Simulation summary

When Sr2Au6In (Fm-3m) is calculated with PET-MAD-S 1.6 (machine-learned potential), the cell volume V is 860.1 Å³ and the number of atoms in the cell is 36. We ran SevenNet-0 (machine-learned potential) on Pt2AgCu2In (P3m1) and found that its cell volume V is 95.87 Å³, its number of atoms in the cell is 6 and its volume per atom is 15.98 Å³. We ran r2SCAN+D3(BJ) on CsKGe2Br6 (Pm) and found that its cell volume V is 349.7 Å³ and its number of atoms in the cell is 10. When Cs3Cd2Cl7 (I4/mmm) is calculated with DFT (PBEsol), the cell volume V is 737.7 Å³, the number of formula units Z is 2 and the volume per atom is 30.74 Å³. We ran r2SCAN meta-GGA on cubic antiperovskite Li3HS and found that its cell volume V (5 atoms) is 54.55 Å³ and its volume per atom is 10.91 Å³. We ran r2SCAN meta-GGA on TiRu2Zn2 (I4/mmm) and found that its cell volume V (Z = 2) is 138.8 Å³ and its volume per atom is 13.88 Å³. When L10 PtZn is calculated with DFT (PBE), the cell volume V is 29.24 Å³, the number of atoms in the cell is 2 and the volume per atom is 14.62 Å³. When LiNiGe (P63/mmc) is calculated with r2SCAN meta-GGA, the cell volume V is 74.82 Å³, the number of formula units Z is 2 and the volume per atom is 12.47 Å³.